First-principles data

Compound	Symmetry	Theory	Result
Zr3HfC4	Pm-3m, no. 221	r²SCAN	G 177 GPa; elastic modulus 425 GPa
AlBiSe2	C2/c, no. 15	r2SCAN+rVV10	G 21.8 GPa; elastic modulus 58.9 GPa; Poisson's ratio 0.35; calculated density 6.58 g/cm³; B 64.1 GPa; universal anisotropy factor AU 10
ZnPtCa2	P21/m, no. 11	r²SCAN	G 21.9 GPa; elastic modulus 57.2 GPa; Poisson's ratio 0.31; calculated density 5.81 g/cm³; B 48.3 GPa; universal anisotropy factor AU 0.23
GaAu2Ti3	P4/mmm, no. 123	r²SCAN	G 64.8 GPa; elastic modulus 169 GPa; Poisson's ratio 0.30; calculated density 10.2 g/cm³; B 140 GPa; universal anisotropy factor AU 0.70
V2KBr6	C2/m, no. 12	r2SCAN+U+rVV10	G 9.4 GPa; elastic modulus 24.3 GPa; Poisson's ratio 0.30; calculated density 3.76 g/cm³; B 17.0 GPa; universal anisotropy factor AU 2.2
CuAgBaS2	Cmme, no. 67	r²SCAN	G 16.9 GPa; elastic modulus 46.1 GPa; Poisson's ratio 0.36; calculated density 5.62 g/cm³; B 53.5 GPa; universal anisotropy factor AU 5.8
Al2Ag2SeS3	C2, no. 5	r²SCAN	G 20 GPa; elastic modulus 54 GPa
BaCrC	P4/nmm	r2SCAN+rVV10	G 19.4 GPa; elastic modulus 50.6 GPa; Poisson's ratio 0.30; calculated density 5.03 g/cm³; B 41.3 GPa; universal anisotropy factor AU 16